- Y$_3$Mg$_2$Au$_3$Zn (Amm2, No. 38): r2SCAN states at the Fermi level per eV per atom of its element (Y 4d) 1.16, states at the Fermi level per eV per atom of its element (Au 5d) 0.063, states at the Fermi level per eV per atom of its element (Zn 3d) 0.006
- SrMg$_2$Au$_4$Al (R-3m, No. 166): r2SCAN states at the Fermi level per eV per atom of its element (Sr 4d) 0.83, states at the Fermi level per eV per atom of its element (Au 5d) 0.080, states at the Fermi level per eV per atom of its element (Al 3p) 0.62
- NbFe$_4$Ag (F-43m, No. 216): r2SCAN states at the Fermi level per eV per atom of its element (Nb 4d) 0.96, states at the Fermi level per eV per atom of its element (Fe 3d) 1.03, states at the Fermi level per eV per atom of its element (Ag 4d) 0.13
- Ti$_{13}$Sn$_3$ (Amm2, No. 38): r2SCAN states at the Fermi level per eV per atom of its element (Ti 3d) 0.73, states at the Fermi level per eV per atom of its element (Sn 5s) 0.007, states at the Fermi level per eV per atom of its element (Sn 5p) 0.13
- TaWMo$_6$ (P4/mmm, No. 123): r2SCAN states at the Fermi level per eV per atom of its element (Ta 5d) 0.26, states at the Fermi level per eV per atom of its element (W 5d) 0.26, states at the Fermi level per eV per atom of its element (Mo 4d) 0.37
- LuNi$_2$Ge$_2$ (I4/mmm, No. 139): r2SCAN states at the Fermi level per eV per atom of its element (Lu 5d) 0.64, states at the Fermi level per eV per atom of its element (Lu 4f) 0.002, states at the Fermi level per eV per atom of its element (Ni 3d) 0.74, states at the Fermi level per eV per atom of its element (Ge 4s) 0.037, states at the Fermi level per eV per atom of its element (Ge 4p) 0.30
- HfMn6GaGe5 (P6mm): r2SCAN states at the Fermi level per eV per atom of its element (Hf 5d) 0.40, states at the Fermi level per eV per atom of its element (Mn 3d) 0.44, states at the Fermi level per eV per atom of its element (Ga 4s) 0.018, states at the Fermi level per eV per atom of its element (Ga 4p) 0.17, states at the Fermi level per eV per atom of its element (Ge 4s) 0.008, states at the Fermi level per eV per atom of its element (Ge 4p) 0.12
- Ca$_2$Mg$_3$Cu$_4$ (C2/m, No. 12): r2SCAN states at the Fermi level per eV per atom of its element (Ca 3d) 0.47, states at the Fermi level per eV per atom of its element (Cu 3d) 0.057